{"compound": "Nb6MnFe", "space_group": "I4/mmm, No. 139", "method": "r²SCAN + SOC", "local orbital moment on Fe for spin quantisation along the c axis [μ_B]": 0.050, "orbital contribution to the Fe magnetic moment with spins oriented along the a axis [μ_B]": 0.052}
{"compound": "In3PaF8", "space_group": "Pm-3m, No. 221", "method": "r²SCAN", "energy above the convex hull [meV/atom]": 67, "cohesive energy E_c [eV atom⁻¹]": 4.63, "volumetric mass density [g/cm³]": 5.35, "E_form (SOC) [eV atom⁻¹]": -2.922}